DFT results

VMnAs (space group P4/nmm), Mn 2p, reference: ferromagnetic MnP, in space group 62 by r²SCAN -> XPS binding energy referenced to E_F 638.89 eV, core-level shift 0.19 eV, initial-state BE shift -0.09 eV, core-hole screening contribution to the binding energy shift 0.28 eV
Cs2ZrBr5Cl (space group I4mm) by r²SCAN+rVV10 -> computed E_g 3.07 eV
AlCl₂F (space group Immm) by r²SCAN+rVV10 shifted to the HSE06 gap -> RI (long-wavelength limit) 1.69, electronic dielectric constant 2.85, refractive index at a wavelength of 589 nm 1.71, Δn (long-wavelength limit) 0.145, Δn at 589 nm 0.154, Abbe number V_d 61
Ni₂ZnGa₄ (space group R-3m) by r²SCAN -> interband imaginary permittivity ε″ at 3 eV 18, interband imaginary permittivity ε″ at 5 eV 5.7
Ca₄O(PO₄)₂ (TetCP) (space group P2₁) by r²SCAN -> r²SCAN bandgap excluding SOC 5.13 eV
NaAcTiO₄ (space group P4/nmm) by r²SCAN with spin–orbit coupling -> valence-band spin-splitting energy 0.00 meV, valence-band spin-splitting coefficient α 0.00 eV Å, conduction-band spin splitting 0.00 meV, conduction band spin splitting parameter α_c 0.00 eV Å
CaCrF₆(0001) (space group R-3), terminated by a half layer of Ca, with 3 F beneath by r²SCAN+U -> out-of-plane displacement of outer calcium atoms (positive away from the slab centre) -1.88 angstrom
ZrF₄ (zirconium(IV) fluoride) (space group P4₂/m) by r²SCAN -> pressure shift rate of the highest-frequency vibrational mode 6.8 cm-1/GPa, −∂ln ν/∂ln V for the topmost phonon mode 1.15, lowest mode gamma of vibrations at 50 cm-1 or higher -1.1, bulk modulus of elasticity 106 GPa
Sr2PtGe3 (space group Pmm2) by r²SCAN -> enthalpy of formation -0.80 eV/atom
elpasolite Cs₂KScCl₆ by diffusion Monte Carlo on cohesion (with LDA's fixed nodes) -> DMC cohesive energy 3.84 eV/atom
CoNiAgIr (space group Pmm2), +0.5% [010] uniaxial strain by MS-PBEl -> average DOS within approximately ±0.2 eV of the Fermi level 0.877 states/eV per atom, avg. Fermi velocity v_F 3.190 10⁵ m/s, DOS spin polarization near E_F -37.04 %, largest atomic spin magnetic moment 2.064 μB, energy relative to the unstrained structure 0.106 meV/atom, uniaxial stress (tension positive) 1.027 GPa
Ba3MnSb2O9 (space group C2/c), (001) surface, ending in half a plane of Mn over O by r²SCAN+U -> local magnetic moment of the topmost Mn atoms 3.81 μB
La₂IrGe₃ (space group P6/mmm) by r²SCAN -> principal EFG component V_zz at the Ge site 7.66 ×10²¹ V/m², magnitude of C_Q(Ge) 36.3 MHz, highest nuclear quadrupole resonance frequency of germanium 6.05 MHz
Ta2V3B2 (space group C2/m) by r²SCAN -> average interband ε₂ between 800 and 2500 nm 32
SrTi₂O₅ (space group Cmcm) by r²SCAN -> principal EFG component V_zz at the Sr site -12.1 ×10²¹ V/m², EFG asymmetry parameter η at the Sr site 0.63, magnitude of C_Q(Sr) 88.9 MHz, highest nuclear quadrupole resonance frequency of strontium 14.3 MHz, principal EFG component V_zz at the Ti site -1.75 ×10²¹ V/m², EFG asymmetry parameter η at the Ti site 0.97
SrLa₂Te₄ (space group I-42d) by r²SCAN and r²SCAN+rVV10 (remark: signs depend on the cell's orientation) -> ionic Pockels coefficient r41 -0.50 pm/V, ionic Pockels coefficient r63 0.10 pm/V
Ti₄Mo₃Zn (space group Pmmm) by r²SCAN -> interband imaginary permittivity ε″ at 3 eV 18, interband imaginary permittivity ε″ at 5 eV 11
wurtzite cadmium monosulfide (space group P6₃mc), native S interstitial by HSE06 -> zero-phonon line for electron capture in charge state +1 1.59 eV, Franck–Condon relaxation energy on electron trapping by the +1 charge state 0.56 eV, PL band maximum ħω_max for radiative capture of a CBM electron in charge state +1 1.03 eV, PL FWHM (300 K, electron capture, initial charge +1) 0.43 eV
LaMg3Ir2 (space group C2/m) by r²SCAN -> DOS(E_F) 0.37 per eV per atom
Pu(PO4)F (space group Pnma) by r²SCAN+U -> energy above hull (E_hull) 0.0 meV/atom, calculated density 6.29 g/cc
Pd₆HfGe₄ (space group P-6m2) by HSE06 -> average DOS within approximately ±0.4 eV of the Fermi level 0.246 states/eV per atom
NbSbO4 (space group Pnna), electrons by HSE06 with spin–orbit coupling -> Seebeck coefficient (1e+18 cm⁻³ doping, 300 K) -625 μV K⁻¹, Seebeck coefficient (1e+19 cm⁻³ doping, 300 K) -427 μV K⁻¹, Seebeck coefficient (1e+20 cm⁻³ doping, 300 K) -234 μV K⁻¹, Seebeck coefficient (1e+21 cm⁻³ doping, 300 K) -71 μV K⁻¹
Ti₃IrN (space group Cmcm) by r²SCAN -> Bader volume averaged over Ti sites 10.0 Å^3, Bader volume averaged over Ir sites 25.7 Å^3, Bader volume averaged over N sites 11.4 Å^3
Ag₂BeSiTe₄ (space group I-4) by a photovoltaic cell's simulation (drift-diffusion, with HSE06's gap and AMSET on r²SCAN's bands) -> PCE under a 638 nm laser 38.6 %, FF under 638 nm laser irradiation 82 %, short-circuit current density J_sc normalized to laser irradiance at 638 nm 444 mA/W, V_oc under 638 nm laser irradiation 1.07 V